DFT results

Ca2PN3 (Cmce) by an estimate of Eu²⁺'s light (r2SCAN+U ΔSCF and a learned potential's force constants, scaled to measurement) => estimated Eu²⁺ 5d–4f emission energy 1.44 eV